DFT results

DFT (r2SCAN) gives ScRh4Sn2 (R-3m, rhombohedral) a cell volume V (hexagonal axes) of 362.9 Å³, a number of atoms in the cell of 21 and a volume per atom of 17.28 Å³.
rev-vdW-DF2 gives ZnSeO4 (I4_1/a, tetragonal) a volume of the conventional unit cell of 292.7 Å³ and a number of atoms in the cell of 24.
DFT (PBE) predicts that Mg5S4F2 (P-4m2, tetragonal) has a unit cell volume of 180.0 Å³ and a number of formula units Z of 1.
r²SCAN+D3(BJ) gives Sc3BrCl2I6 (Cm, monoclinic) a unit cell volume (24 atoms) of 1011 Å³.
hybrid DFT (HSE06) gives ScHfRuNi (F-43m, cubic) a conventional cell volume of 259.1 Å³ and a number of atoms in the cell of 16.
PET-OMAD-S (machine-learned potential) gives LiScTe2 (P-3m1, trigonal) a volume of the unit cell of 98.58 Å³, a number of atoms in the cell of 4 and a volume per atom of 24.65 Å³.
DFT (r2SCAN) predicts that Ga3Al3N5P (Pmm2, orthorhombic) has a unit cell volume of 146.1 Å³ and a number of formula units Z of 1.
DFT (r2SCAN) predicts that NaSr4B3N6 (Im-3m) has a cell volume (Z = 2) of 427.8 Å³.
r²SCAN+SOC gives HfIn3N4 (Pm-3m, cubic) a unit-cell volume of 102.0 Å³ and a number of atoms in the cell of 8.
DFT (PBE) gives CuIn2Al3O8 (Cm, monoclinic) a volume of the unit cell (28 atoms) of 319.7 Å³ and a volume per atom of 11.42 Å³.
r²SCAN+rVV10 gives RuCu (Pmma, orthorhombic) a volume of the unit cell (4 atoms) of 50.44 Å³.
r²SCAN+rVV10 gives PbHg10TcSe4S8 (P1) a cell volume of 575.5 Å³, a number of atoms in the cell of 24 and a volume per atom of 23.98 Å³.
MACE-MPA-0 (machine-learned potential) predicts that Ga3Al2P4Bi (R3m) has a unit cell volume (hexagonal axes, 30 atoms) of 680.6 Å³.
r²SCAN+D3(BJ) predicts that Hf2Zr2Se7Te (Pm, monoclinic) has a volume of the unit cell of 313.5 Å³ and a number of atoms in the cell of 12.
DFT (r2SCAN) gives Ba2ThTiO6 (R-3, rhombohedral) a cell volume V (hexagonal axes) of 462.6 Å³ and a number of atoms in the cell of 30.
DFT (PBEsol) gives TiTaRu2 (P4/mmm) a conventional cell volume of 59.02 Å³ and a number of formula units Z of 1.